{"compound": "Ag2BaO4", "space_group": "Fmmm, orthorhombic", "method": "a learned potential, harmonic, at constant volume, on a structure that the potential relaxed and DFT didn't", "harmonic heat capacity at 298 K by a learned potential [J/(mol K)]": 140.0}
{"compound": "TlSe-type thallium indium diselenide (TlInSe2)", "system": "element: Tl", "method": "a learned potential, harmonic, at constant volume, on a structure that the potential relaxed and DFT didn't", "harmonic heat capacity at 298 K by a learned potential [J/(mol K)]": 96.8}
{"compound": "NaBa2As", "space_group": "R-3m, rhombohedral", "system": "element: Na", "method": "a learned potential, harmonic, at constant volume, on a structure that the potential relaxed and DFT didn't", "harmonic heat capacity at 298 K by a learned potential [J/(mol K)]": 98.0}
{"compound": "BaMgS2", "space_group": "Cmc2_1, orthorhombic", "method": "a learned potential, harmonic, at constant volume, on a structure that the potential relaxed and DFT didn't", "harmonic heat capacity at 298 K by a learned potential [J/(mol K)]": 91.2}
{"compound": "PaUO4Cl2", "space_group": "Cm", "method": "PET-OMat, harmonic, at constant volume, on a structure that the potential relaxed and DFT didn't", "harmonic heat capacity at 298 K by a learned potential [J/(mol K)]": 174.4}
{"compound": "Co3Ni2Zn", "space_group": "P4/mmm", "method": "PET-OMat, harmonic, at constant volume, on a structure that the potential relaxed and DFT didn't", "harmonic heat capacity at 298 K by a learned potential [J/(mol K)]": 139.8}
{"compound": "Cd3SnAs2Te2", "space_group": "Pmc2_1, orthorhombic", "method": "a learned potential, harmonic, at constant volume, on a structure that the potential relaxed and DFT didn't", "harmonic heat capacity at 298 K by a learned potential [J/(mol K)]": 192.0}
{"compound": "gallium(I) bromide (GaBr)", "space_group": "P-3m1, trigonal", "method": "a learned potential, harmonic, at constant volume, on a structure that the potential relaxed and DFT didn't", "harmonic heat capacity at 298 K by a learned potential [J/(mol K)]": 47.8}
{"compound": "ZnAl2GeN4", "space_group": "Pmn2_1, orthorhombic", "system": "element: Ge", "method": "a learned potential, harmonic, at constant volume, on a structure that the potential relaxed and DFT didn't", "harmonic heat capacity at 298 K by a learned potential [J/(mol K)]": 128.0}
{"compound": "GdPdAs", "space_group": "R3m, rhombohedral", "method": "PET-OMat, harmonic, at constant volume, on a structure that the potential relaxed and DFT didn't", "harmonic heat capacity at 298 K by a learned potential [J/(mol K)]": 72.6}
{"compound": "Sr3CdZn5O9", "space_group": "Cc, monoclinic", "method": "a learned potential, harmonic, at constant volume, on a structure that the potential relaxed and DFT didn't", "harmonic heat capacity at 298 K by a learned potential [J/(mol K)]": 371}
{"compound": "NaBa3SbO6", "space_group": "R-3c, rhombohedral", "method": "a learned potential, harmonic, at constant volume, on a structure that the potential relaxed and DFT didn't", "harmonic heat capacity at 298 K by a learned potential [J/(mol K)]": 230}
{"compound": "Ti3Ta2Mo2Zn", "space_group": "P4/mmm", "method": "PET-MAD, harmonic, at constant volume, on a structure that the potential relaxed and DFT didn't", "harmonic heat capacity at 298 K by a learned potential [J/(mol K)]": 188.0}
{"compound": "NaLiN2O6", "space_group": "P2_1/c, monoclinic", "system": "element: Li", "method": "a learned potential, harmonic, at constant volume, on a structure that the potential relaxed and DFT didn't", "harmonic heat capacity at 298 K by a learned potential [J/(mol K)]": 160}
{"compound": "Ba4HgGa", "space_group": "P4/mmm, tetragonal", "method": "a learned potential, harmonic, at constant volume, on a structure that the potential relaxed and DFT didn't", "harmonic heat capacity at 298 K by a learned potential [J/(mol K)]": 148.2}
{"compound": "Hf3ZnC2", "space_group": "P-3m1", "method": "PET-MAD, harmonic, at constant volume, on a structure that the potential relaxed and DFT didn't", "harmonic heat capacity at 298 K by a learned potential [J/(mol K)]": 124.2}
{"compound": "MgHfGe", "space_group": "Pnma, orthorhombic", "system": "element: Ge", "method": "a learned potential, harmonic, at constant volume, on a structure that the potential relaxed and DFT didn't", "harmonic heat capacity at 298 K by a learned potential [J/(mol K)]": 69.3}
{"compound": "KNa2I3O9", "space_group": "P3c1", "system": "element: K", "method": "a learned potential, harmonic, at constant volume, on a structure that the potential relaxed and DFT didn't", "harmonic heat capacity at 298 K by a learned potential [J/(mol K)]": 302}
{"compound": "Mg2InNbO6", "space_group": "R3, rhombohedral", "method": "a learned potential, harmonic, at constant volume, on a structure that the potential relaxed and DFT didn't", "harmonic heat capacity at 298 K by a learned potential [J/(mol K)]": 186}
{"compound": "PbLa2Se4", "space_group": "I-42d", "method": "a learned potential, harmonic, at constant volume, on a structure that the potential relaxed and DFT didn't", "harmonic heat capacity at 298 K by a learned potential [J/(mol K)]": 170.1}
{"compound": "KGe5P7", "space_group": "Pmc21", "method": "a learned potential, harmonic, at constant volume, on a structure that the potential relaxed and DFT didn't", "harmonic heat capacity at 298 K by a learned potential [J/(mol K)]": 285}
{"compound": "CaPtGe", "space_group": "Pnma, orthorhombic", "system": "element: Ge", "method": "a learned potential, harmonic, at constant volume, on a structure that the potential relaxed and DFT didn't", "harmonic heat capacity at 298 K by a learned potential [J/(mol K)]": 71.4}
{"compound": "NaIr2Si2", "space_group": "I4/mmm, tetragonal", "method": "a learned potential, harmonic, at constant volume, on a structure that the potential relaxed and DFT didn't", "harmonic heat capacity at 298 K by a learned potential [J/(mol K)]": 109.5}
{"compound": "TiSnTe", "space_group": "P4/nmm, tetragonal", "method": "a learned potential, harmonic, at constant volume, on a structure that the potential relaxed and DFT didn't", "harmonic heat capacity at 298 K by a learned potential [J/(mol K)]": 71.4}
{"compound": "K2BaSrAs2", "space_group": "P-6m2, hexagonal", "method": "a learned potential, harmonic, at constant volume, on a structure that the potential relaxed and DFT didn't", "harmonic heat capacity at 298 K by a learned potential [J/(mol K)]": 146.4}
{"compound": "BaCd2I6", "space_group": "P2/c, monoclinic", "method": "a learned potential, harmonic, at constant volume, on a structure that the potential relaxed and DFT didn't", "harmonic heat capacity at 298 K by a learned potential [J/(mol K)]": 220.5}
{"compound": "palladium hydride (PdH)", "space_group": "Fm-3m, cubic", "method": "a learned potential, harmonic, at constant volume, on a structure that the potential relaxed and DFT didn't", "harmonic heat capacity at 298 K by a learned potential [J/(mol K)]": 43.6}
{"compound": "SnIr2Se2S", "space_group": "Pm, monoclinic", "system": "element: Sn", "method": "a learned potential, harmonic, at constant volume, on a structure that the potential relaxed and DFT didn't", "harmonic heat capacity at 298 K by a learned potential [J/(mol K)]": 137.4}
{"compound": "Ca3Y5Al4", "space_group": "P4/mmm, tetragonal", "system": "element: Ca", "method": "PET-MAD, harmonic, at constant volume, on a structure that the potential relaxed and DFT didn't", "harmonic heat capacity at 298 K by a learned potential [J/(mol K)]": 284}
{"compound": "LiPdH", "space_group": "P4/mmm, tetragonal", "system": "element: Pd", "method": "a learned potential, harmonic, at constant volume, on a structure that the potential relaxed and DFT didn't", "harmonic heat capacity at 298 K by a learned potential [J/(mol K)]": 50.4}
{"compound": "Na2Mn5Ge2O10", "space_group": "C2, monoclinic", "method": "a learned potential, harmonic, at constant volume, on a structure that the potential relaxed and DFT didn't", "harmonic heat capacity at 298 K by a learned potential [J/(mol K)]": 370}
{"compound": "potassium thiogallate (KGaS2)", "space_group": "C2/c, monoclinic", "method": "a learned potential, harmonic, at constant volume, on a structure that the potential relaxed and DFT didn't", "harmonic heat capacity at 298 K by a learned potential [J/(mol K)]": 90.8}